DFT results

When NaAg4F5 in I4/m, no. 87 is calculated with r²SCAN+rVV10, the magnetic moment is 0.00 Bohr magnetons per atom.

When CdHfGeO5 in C2/c is calculated with r²SCAN, the volume per atom is 13.2 Å3/atom.